## CoB (space group Pnma)
optB88-vdW results
spin magnetic moment of Co: 0.00 μ_B